First-principles data

MnCo2Ge [No. 139] was studied in r²SCAN, where its conventional cell volume equals 91.88 Å³ and its number of formula units Z equals 2.
Li2CaBeN2 [No. 4] was studied in r²SCAN, where its conventional cell volume (12 atoms) equals 130.9 Å³.